Computed values

Task: estimate the r²SCAN result for MgRhPb (Pnma).
Answer: net magnetic moment μ 0.00 μB/atom

Task: estimate the r2SCAN+rVV10 result for LiIn$_{2}$PS$_{2}$ (I$\bar{4}$m2).
Answer: net magnetic moment μ 0.00 μB/atom

Q: What does r²SCAN give for K$_{2}$HgMnF$_{6}$ (Fm$\bar{3}$m)?
A: The net magnetic moment μ is 0.00 μB/atom.

Q: What does GGA-PBE give for ScNiSn (Pnma)?
A: The net magnetic moment μ is 0.00 μB/atom.

Q: What does r2SCANh give for LuSBr (Cmcm)?
A: The net magnetic moment μ is 0.00 μB/atom.

Task: estimate the r²SCAN result for ZnSbAs (Pna2$_{1}$).
Answer: net magnetic moment μ 0.00 μB/atom

Q: What does r2SCAN+rVV10 give for Na3CuSe2 (P42/mcm)?
A: The net magnetic moment μ is 0.00 μB/atom.

Q: What does HSE give for SrLaCuCoO$_{5}$ (Pmm2)?
A: The net magnetic moment μ is 0.00 μB/atom.

Q: What does r2SCAN+U give for Cs2NiF4 (P4/mmm)?
A: The net magnetic moment μ is 0.00 μB/atom.

Task: estimate the GGA-PBE result for CsTaF$_{6}$ (R$\bar{3}$m).
Answer: net magnetic moment μ 0.00 μB/atom

Q: What does r²SCAN give for Ca$_{3}$Ir$_{4}$Ga$_{4}$ (I$\bar{4}$3m)?
A: The net magnetic moment μ is 0.00 μB/atom.

Q: What does r²SCAN give for NaCa$_{3}$SbO$_{6}$ (C2/c)?
A: The net magnetic moment μ is 0.00 μB/atom.

Task: estimate the r²SCAN result for LuPdIn (P$\bar{6}$2m).
Answer: net magnetic moment μ 0.00 μB/atom

Q: What does r²SCAN give for Ti2WGe2 (P4/mbm)?
A: The net magnetic moment μ is 0.00 μB/atom.

Q: What does r²SCAN give for Na2MnSe4 (I-42d)?
A: The net magnetic moment μ is 0.00 μB/atom.

Q: What does r2SCAN+rVV10 give for Rb2Pb2Se3 (C2/c)?
A: The net magnetic moment μ is 0.00 μB/atom.

Task: estimate the r²SCAN result for CdB$_{2}$O$_{4}$ (C2).
Answer: net magnetic moment μ 0.00 μB/atom

Task: estimate the r²SCAN result for EuGa$_{2}$H$_{8}$ (C2/m).
Answer: net magnetic moment μ 0.64 μB/atom

Task: estimate the r²SCAN result for Rb3AuC4 (I4/mmm).
Answer: net magnetic moment μ 0.00 μB/atom

Q: What does GGA-PBE give for delta′-Ti2N (I41/amd)?
A: The net magnetic moment μ is 0.00 μB/atom.

Task: estimate the r²SCAN result for PtRhO$_{4}$ (Cmmm) (remark: the magnetic order is undecided).
Answer: net magnetic moment μ 0.15 μB/atom

Task: estimate the r2SCAN+rVV10 result for tetragonal TbPb₂Bi (P4/mmm, #123) (remark: 4f moments left out).
Answer: net magnetic moment μ 0.00 μB/atom

Task: estimate the rSCAN result for LuNiSb (F-43m) (on the lattice of ScNiSb).
Answer: net magnetic moment μ 0.00 μB/atom

Task: estimate the r2SCAN+rVV10 result for K$_{3}$NaO (Pm$\bar{3}$m).
Answer: net magnetic moment μ 0.00 μB/atom